Calculations on Ca3In6BiSb2 (C2/m) with HISS yield a conventional cell volume of 661.4 Å³, a number of atoms in the cell of 24 and a volume per atom of 27.56 Å³. With HSE06, we obtain for Pb3SnHgTe5 (R3m) a conventional cell volume (hexagonal axes, Z = 3) of 985.1 Å³. Calculations on Ni3Ir (Pm-3m) with r2SCAN yield a conventional cell volume of 46.60 Å³, a number of atoms in the cell of 4 and a volume per atom of 11.65 Å³. With r2SCAN, we obtain for Ti4B2S3 (P-6m2) a conventional cell volume (Z = 1) of 113.0 Å³. Calculations on tetragonal cerium dicarbide (I4/mmm) with RPBE yield a conventional cell volume (Z = 2) of 92.28 Å³. Calculations on K6W2O9 (Fm-3m) with r2SCAN yield a conventional cell volume of 1712 Å³ and a number of atoms in the cell of 68. With HSE06, we obtain for In4NSb3 (P3m1) a conventional cell volume (Z = 1) of 238.7 Å³. With MACE-MPA-0 (machine-learned potential), we obtain for CaP6 (Pm-3m) a conventional cell volume of 173.8 Å³ and a number of formula units Z of 1. With PET-OMAD-S (machine-learned potential), we obtain for In3BP4 (P-4m2) a conventional cell volume (Z = 1) of 170.6 Å³. With WC, we obtain for Mg7Sn (P-6m2) a conventional cell volume (Z = 1) of 180.6 Å³ and a volume per atom of 22.57 Å³. Calculations on Co3AlNi4 (P2/m) with PBEsol yield a conventional cell volume (Z = 1) of 85.31 Å³. Calculations on InAlGe2O7 (C2/m) with PBEsol yield a conventional cell volume (Z = 4) of 509.1 Å³. Calculations on Li2MgIn (Fm-3m) with HSE06 yield a conventional cell volume of 298.3 Å³ and a number of formula units Z of 4. With PET-OMAD-S (machine-learned potential), we obtain for wurtzite gallium(III) nitride (P63mc) a conventional cell volume (4 atoms) of 45.52 Å³. With r2SCAN+rVV10, we obtain for HgBe2In2Cl6 (P-1) a conventional cell volume of 273.4 Å³, a number of formula units Z of 1 and a volume per atom of 24.85 Å³. Calculations on LiTiIrSn (F-43m) with r2SCAN yield a conventional cell volume of 247.1 Å³ and a number of atoms in the cell of 16. With PBE, we obtain for filled skutterudite NdFe4As12 a conventional cell volume of 582.8 Å³ and a number of atoms in the cell of 34. With r2SCAN, we obtain for PtTl (P6/mmm) a conventional cell volume of 131.2 Å³, a number of formula units Z of 3 and a volume per atom of 21.87 Å³. With PBEsol, we obtain for Nb2TiSiC4 (P3m1) a conventional cell volume of 101.5 Å³ and a number of atoms in the cell of 8. Calculations on Np2ZrS6 (C2/m) with r2SCAN+rVV10 yield a conventional cell volume (18 atoms) of 427.9 Å³ and a volume per atom of 23.77 Å³. With r2SCAN, we obtain for Nb4Co3RuAl2 (C2) a conventional cell volume of 295.8 Å³ and a number of atoms in the cell of 20. With rigid-ion Morse (force field), we obtain for SnSiGeO6 (P1) a conventional cell volume (9 atoms) of 145.8 Å³. Calculations on rubidium ozonide (P21) with r2SCAN yield a conventional cell volume (Z = 2) of 140.7 Å³. Calculations on Hf2FeIn (P4/mmm) with OFR2 yield a conventional cell volume of 73.46 Å³ and a number of formula units Z of 1.